DFT results

- rutile vanadium(IV) oxide (space group P42/mnm, no. 136), +1.5% [110]/[001] shear strain: PBEsol+DMFT largest persistent d-electron local moment in the paramagnet 0.700 μB, largest instantaneous d-electron local moment 1.596 μB, quasiparticle mass enhancement 2.029
- Hg2ZnTe3 (space group Cc, no. 9), v_{Hg} center, site 4a: 0 0.08 0: r2SCAN+rVV10 with HSE06 band edges (remark: further charges may be stable) (0/2-) CTL above the VBM 0.10 eV, (0/2-) CTL below the CBM 0.56 eV
- LuFeBC (space group Pmc21, no. 26): DFT (r2SCAN) bulk modulus B_0 148 GPa
- Sr2ZnGa3 (space group Fmmm, no. 69): DFT (r2SCAN) intensity reflection coefficient at 450 nm 26 %, intensity reflection coefficient at 550 nm 55 %, intensity reflection coefficient at 633 nm 64 %, intensity reflection coefficient at 650 nm 64 %
- ZrRu3B (space group Pm-3m): DFT (r2SCAN) shear elastic modulus 152 GPa, Young's modulus 379 GPa, Poisson ratio 0.25, theoretical density 9.74 g/cc, hydrostatic bulk modulus 252 GPa, universal elastic anisotropy index 0.14
- calcium titanate-type magnesium aluminum oxide, Hg_{Al} center, 1/12 substitution: hybrid DFT (HSE06) theoretical largest gap near E_F 3.995 eV, theoretical HOMO-LUMO energy gap ΔE_HL 1.204 eV, total spin magnetic moment of the cell 1 μB, largest single-site spin moment (m_max) 0.266 μB
- Sr2SmPaO6 (space group P21/c, no. 14): DFT (r2SCAN) electron effective mass m* 28.00 m0
- Co24Pt5 (space group I-43m, no. 217): DFT (r2SCAN) enthalpy of formation -0.04 eV/atom
- Sm2Pd2In (space group P4/mbm, no. 127): DFT (r2SCAN) In quadrupolar coupling magnitude 145 MHz, highest NQR transition frequency for In 24.2 MHz
- Zr2Ge (space group I4/mcm, no. 140): MACE-MPA-0 (machine-learned potential) (remark: without LO-TO splitting) highest phonon wavenumber at q = 0 (without LO–TO splitting) 204 1/cm
- PbBeSi2O6 (space group C2/c, no. 15): DFT (r2SCAN) r2SCAN E_g w/o SOC 3.96 eV
- Ta4NiCo (space group I422): DFT (r2SCAN) enthalpy of formation -0.22 eV/atom
- NaCdAlF6 (space group Pnma, no. 62): DFT (r2SCAN) electric field gradient (EFG) V_zz at aluminum nuclei 1.48 ×10²¹ V/m², asymmetry parameter of the electric field gradient at Al 0.85, Al quadrupolar coupling magnitude 5.26 MHz, highest NQR transition frequency for Al 1.43 MHz
- CrMnAl2 (space group P4mm, no. 99): DFT (r2SCAN) real relative permittivity (n² − k²) at 633 nm 4.2, ε″(633 nm) 24
- MgAu4Zn2Ga (space group R-3m, no. 166): DFT (r2SCAN) interband ε_2 at 3 eV 6.6, interband ε_2 at 5 eV 2.9
- Sr2Au (space group I4/mmm, no. 139): DFT (PBEsol) (remark: doubtful) density of states within about 0.2 eV of the Fermi energy 0.820 states/eV per atom
- Hf2FeCo (space group P4/mmm, no. 123): r2SCAN with spin–orbit coupling μ_orb of Co (spins ∥ c) 0.058 μB, orbital magnetic moment of iron with spins along [110] 0.020 μB, orbital magnetic moment of cobalt with spins along [110] 0.060 μB
- Y4AsPTe2 (space group P2/m): r2SCAN+rVV10 wavelength of the reflectance dip 700 nm, dip reflectance 21 %
- InBiPo (space group Pnma): r2SCAN+rVV10 Bi quadrupolar coupling magnitude 158 MHz, highest NQR transition frequency for Bi 26.3 MHz, electric field gradient (EFG) V_zz at polonium nuclei -19.1 ×10²¹ V/m², asymmetry parameter of the electric field gradient at Po 0.80
- Mg3In12Bi (space group P4/mmm, no. 123): DFT (r2SCAN) L* value 96, CIE a* 0.00, b* (CIELAB color) 1, colour coordinate C* (CIELAB) 1
- ordered Hg0.5Zn0.5Te (space group P1, no. 1), Zn_{i}^{0} center, supercell of 24 atoms: LC-ωPBE+SOC theoretical largest gap near E_F 4.199 eV, theoretical HOMO-LUMO energy gap ΔE_HL 4.199 eV
- La3YO6 (space group Ia-3, no. 206), N_{O} center: r2SCAN with HSE06 band edges ZPL energy for electron capture by the 0 charge state 2.34 eV
- 3R-copper indium oxide, O_{i} center: hybrid DFT (HSE06) (+/0) CTL above the VBM 0.75 eV, (+/0) CTL below the CBM 0.94 eV
- ordered Ba0.5Sr0.5RhN (space group P-4m2, no. 115): DFT (r2SCAN) electric field gradient (EFG) V_zz at barium nuclei -15.3 ×10²¹ V/m², asymmetry parameter of the electric field gradient at Ba 0.00, Ba quadrupolar coupling magnitude 87.1 MHz, highest NQR transition frequency for Ba 43.6 MHz, electric field gradient (EFG) V_zz at strontium nuclei -4.16 ×10²¹ V/m², asymmetry parameter of the electric field gradient at Sr 0.00